First-principles data

According to HSE06 hybrid DFT, Cs2ThCl6 (Fm-3m) has a cell volume V (Z = 4) of 1336 Å³.

At the r2SCAN meta-GGA level, SmReCo (Cmcm) shows a unit-cell volume (Z = 8) of 426.7 Å³.

According to r2SCAN+U, PuGeF6 (R-3m) has a conventional cell volume (hexagonal axes, 24 atoms) of 502.6 Å³.

According to HSE06 hybrid DFT, Sc2AlN3 (No. 71) has a unit-cell volume of 124.9 Å³ and a number of formula units Z of 2.

According to r2SCAN meta-GGA, KZn4(PO4)3 (Pccn) has a cell volume V (Z = 4) of 1086 Å³.

At the r2SCAN meta-GGA level, delta-molybdenum mononitride (No. 186) shows a cell volume (Z = 8) of 161.4 Å³.

At the DFT (PBE) level, rock-salt columbium carbide (No. 225) shows a unit cell volume (Z = 4) of 90.23 Å³ and a volume per atom of 11.28 Å³.

At the r2SCAN+rVV10 level, C5H5Cl2CuNO (P21/c) shows a volume of the conventional unit cell of 722.4 Å³ and a number of atoms in the cell of 60.

According to r2SCAN+rVV10, Rb3La2NdTe6 (No. 12) has a volume of the conventional unit cell of 957.8 Å³ and a number of formula units Z of 2.

At the SevenNet-0 (machine-learned potential) level, CuNiO2 (No. 166) shows a conventional cell volume (hexagonal axes, Z = 3) of 131.3 Å³.

According to r2SCAN meta-GGA, MnB4 (manganese tetraboride) (No. 58) has a unit-cell volume (Z = 2) of 72.10 Å³.

At the DFT (PBEsol) level, Zr2Te (No. 12) shows a unit cell volume (24 atoms) of 575.8 Å³.

According to PBE+D3, α-dimanganese silicate (remark: D3 may have made this false) has a volume of the conventional unit cell of 320.9 Å³ and a number of formula units Z of 4.

According to MACE-MPA-0 (machine-learned potential), FeCo3Pd3 (No. 160) has a unit cell volume (hexagonal axes, Z = 3) of 279.7 Å³.

According to r2SCAN+SOC, YAuZnAl2 (No. 107) has a cell volume V of 188.6 Å³ and a number of formula units Z of 2.

At the r2SCAN meta-GGA level, FeCoB2 (No. 26) shows a volume of the unit cell of 62.32 Å³ and a number of atoms in the cell of 8.